Computed values

When CaMg2CdTeSe3 in Immm is calculated with DFT (PBEsol), the cell volume is 380.7 Å³ and the number of atoms in the cell is 16.

We ran r2SCAN-L on GaAl2N3 in P63mc and found that its unit-cell volume (12 atoms) is 129.0 Å³.

When triclinic Y16Bi15CrO48 in P1, No. 1 is calculated with r2SCAN meta-GGA, the volume of the unit cell (80 atoms) is 1271 Å³ and the volume per atom is 15.89 Å³.

When trigonal LaScAlN3 in P3m1, No. 156 is calculated with DFT (PBEsol), the unit cell volume is 73.28 Å³, the number of formula units Z is 1 and the volume per atom is 12.21 Å³.

When orthorhombic IrRuCu2Al4 in Cmm2, No. 35 is calculated with PET-OMat-S (machine-learned potential), the volume of the unit cell is 216.8 Å³, the number of atoms in the cell is 16 and the volume per atom is 13.55 Å³.

When orthorhombic Fe4Co in Fmmm, No. 69 is calculated with MEAM (force field), the unit cell volume (20 atoms) is 232.0 Å³.

When monoclinic In3Ga4SbAs6 in Cm, No. 8 is calculated with SevenNet-l3i5 (machine-learned potential), the cell volume (Z = 2) is 757.9 Å³ and the volume per atom is 27.07 Å³.

We ran DFT-LDA on cubic TiBi in Pm-3m, No. 221 and found that its unit cell volume (2 atoms) is 40.55 Å³ and its volume per atom is 20.28 Å³.

When monoclinic SrAgSbSe3 in P21/m, No. 11 is calculated with HSE06 hybrid DFT, the unit cell volume is 323.3 Å³ and the number of atoms in the cell is 12.

When orthorhombic NiSiN2 in I212121, No. 24 is calculated with r2SCAN meta-GGA, the unit cell volume is 159.2 Å³, the number of atoms in the cell is 16 and the volume per atom is 9.950 Å³.

We ran DFT (PBE) on cubic Laves phase CaPt2 and found that its cell volume is 458.6 Å³ and its number of formula units Z is 8.

When orthorhombic CaAg2Tl in Pmma, No. 51 is calculated with r2SCAN meta-GGA, the unit cell volume is 188.6 Å³ and the number of atoms in the cell is 8.

When rhombohedral Sc2InSb in R-3m, No. 166 is calculated with DFT (PBEsol), the cell volume V (hexagonal axes, 12 atoms) is 296.0 Å³.

When monoclinic Mg2CuAgAl2 in C2/m, No. 12 is calculated with r2SCAN meta-GGA, the cell volume V (Z = 2) is 201.5 Å³.

When tetragonal Ti3Ru2Pt in P4/mmm, No. 123 is calculated with r2SCAN+rVV10+SOC, the unit cell volume (Z = 1) is 88.11 Å³ and the volume per atom is 14.68 Å³.

When tetragonal Ge2C in I41/amd, No. 141 is calculated with DFT (PBEsol), the unit cell volume (Z = 4) is 181.5 Å³.